Simulation summary

NbSiZr (Ima2, #46) | HSE03+SOC | calculated band gap E<sub>g</sub> 0.00 eV
BrFIU (R3m, #160) | r2SCAN+rVV10 shifted to the HSE06 gap | real part of the refractive index at 589 nm with the electric field perpendicular to c 2.19 | n<sub>c</sub>(589 nm) 2.10